{"compound": "Li3LuBr6", "space_group": "C2/c", "method": "r2SCAN+rVV10 shifted to the HSE06 gap", "direct optical absorption onset E_onset at 1 μm⁻¹ [eV]": 5.90, "calculated absorption edge offset above Eg [eV]": 0.25, "direct optical absorption onset E_onset at 10 μm⁻¹ [eV]": 6.13, "direct contribution to the absorption coefficient at 589 nm [per μm]": 0.00, "ideal PCE at 0.5 μm absorber thickness (direct transitions only) [%]": 0.0}